First-principles data

According to PBEsol, CaAl<sub>2</sub>O<sub>4</sub> (monocalcium aluminate) (P2<sub>1</sub>/m) ((001)-plane biaxial strain: -1.6%) has a minimum optical phonon frequency ω<sub>min</sub> at the Γ point (imaginary modes negative) of 162.6 cm⁻¹.